LaMgNiFeO6 (space group Pc, No. 7) / r²SCAN+U / electrons per atom (filled shells, La 5d) 1.2 / band centre from the Fermi level (filled shells, La 5d) -3.55 eV / electrons per atom (filled shells, La 4f) 0.2 / band centre from the Fermi level (filled shells, La 4f) -2.44 eV / electrons per atom (filled shells, Ni 3d) 8.1 / band centre from the Fermi level (filled shells, Ni 3d) -3.55 eV
CsLiSnBr6 (space group P312, No. 149) / r²SCAN+rVV10 / nearest neighbours (Sn–Br) 2.62 Å / nearest neighbours (Li–Br) 2.70 Å / nearest neighbours (Cs–Br) 3.56 Å
Mg3Sc2N4 (space group P-3m1) / r²SCAN / volume 12 Å³/atom
CaAg2V4O12 (space group P4/nbm, No. 125) / r²SCAN shifted to the HSE06 gap / refractive index at long wavelengths 2.18 / electronic permittivity 4.76 / refractive index at 589 nm 2.32 / birefringence at long wavelengths 0.105 / birefringence at 589 nm 0.140 / Abbe number 9.1
HoCuS2 (space group Pnma, No. 62), T = 300 K / r²SCAN / cubic forces at classical thermal displacements percent of harmonic 22 / four phonon percent of heat carrying phonons scattering 18 / tunnelling percent of conductivity 9
SrMn(SO4)2 (10-11) (space group R-3, No. 148), outermost layer O, subsurface half a plane of Mn and O, from the bulk band edges / r²SCAN+U / surface ionization energy 7.2 eV
Zr3Zn (100) (space group Pm-3n, No. 223), outermost layer Zr, subsurface Zr2Zn / r²SCAN / work function 3.2 eV
Ca5BC4Cl3 (space group Cmcm) / r²SCAN / energy of formation -1.2 eV/atom